First-principles data

Rh5Zn4Ga (space group P4/mmm, No. 123) by DFT-r2SCAN → electrical resistivity at 300 K 4.8 μΩ·cm